Simulation summary

Crystal  Space group  Theory  Unit-cell volume (hexagonal axes, Z = 6) [Å³]
rhombohedral KInF3  R3  PET-MAD-S 1.6+D3(BJ) (machine-learned potential)  563.9